When tetragonal LaSiBi2 (P4/mmm, #123) (keeping the LaGeBi2 lattice) is calculated with r2SCAN meta-GGA, the C44 is 24.70 GPa, the ν_VRH is 0.337, the aggregate compressional wave velocity VP is 3.108 km/s, the polycrystalline transverse sound velocity is 1.540 km/s and the θD from the mean sound velocity is 168.8 K.
We ran HSE06 hybrid DFT on the trigonal BaMg2P2O8(10-11) surface (P-3, #147) (slab thickness = 12.0 Å) and found that its theoretical Eg is 5.93 eV.
We ran r2SCAN+rVV10 on rhombohedral MgIn12Bi6 (R-3m, #166) and found that its N(EF) with SOC is 0.54 per eV per atom.
When monoclinic Tl2OsBr4F2 (C2/m, #12) is calculated with r2SCAN+rVV10, the VB1–VB2 splitting in the spin channel of the VBM is 0.40 eV.
We ran r2SCAN meta-GGA on the (110) surface of Sc3Pt2Au (P4/mmm) (ending in Sc3Pt2Au over Sc3Pt2Au) and found that its surface energy γ is 1.23 J m-2.
When P vacancy in Ca5Al2P6 (Pbam) (site 4h at 0.01 0.41 0.5) is calculated with r2SCAN with HSE06 band edges (remark: further charges may be stable), the transition level ε(+1/0) measured from the VBM is 0.66 eV, the transition level ε(+1/0) measured down from the CBM is 0.53 eV, the transition level ε(0/−1) measured from the VBM is 1.02 eV and the transition level ε(0/−1) measured down from the CBM is 0.17 eV.
When half-Heusler YPtSb (300 K) is calculated with r2SCAN meta-GGA, the third-order anharmonic force in classically sampled thermal configurations as a percent of the harmonic force is 16, the percent of heat-carrying phonon scattering due to four-phonon processes is 7 and the 100 × κC/(κP + κC) is 1.
We ran r2SCAN meta-GGA on V3P (I-4) and found that its mean V Bader volume is 11.2 Å3 and its mean P Bader volume is 17.2 Å3.
We ran HSE06+D3(BJ) on triclinic Se4I4BrCl3 (P1, #1) and found that its harmonic mean of the directional hole effective masses is 0.788 m_0, its polycrystalline shear modulus in the Voigt-Reuss-Hill approximation is 4.41 GPa, its E_Hill is 11.57 GPa, its highest zone-center phonon frequency of the computed cell is 384.6 cm-1, its enthalpy of mixing ΔH_mix from the P1 end members SeICl and SeIBr is 0.179 meV per atom and its ν_VRH is 0.312.
We ran HSE06 hybrid DFT on tetragonal NaAcOCl2 (P4/nmm, #129) and found that its theoretical min. direct gap is 5.96 eV, its theoretical E_gap with SO coupling is 5.83 eV and its theoretical lowest direct bandgap including spin-orbit interaction is 5.83 eV.
When electron transport in tetragonal Zr2RuPdSb2 (I-42d, #122) is calculated with r2SCAN+SOC (remark: The undoped crystal's own electrons and holes change the coefficient by 10 μV/K or more up to 10¹⁸ per cm³ at 900 K, and the second set's often at heavier doping and lower temperature too. Those values hang on the gap, and on giving electrons and holes the same relaxation time. HSE06 gives these bands a gap of 1.14 eV), the peak thermoelectric power factor per relaxation time at room temperature is 7.2 ×10¹⁰ W/(m K² s), the peak thermoelectric power factor per relaxation time at 600 K is 19 ×10¹⁰ W/(m K² s) and the peak thermoelectric power factor per relaxation time at 900 K is 33 ×10¹⁰ W/(m K² s).
We ran r2SCAN meta-GGA on the (101) surface of SrPd2Sb2 (P4/nmm) (ending in half a plane of Sr over half a plane of Sr and PdSb) and found that its surface relaxation Δz of the outer Sr atoms (relative to the slab center, outward positive) is -0.34 Å.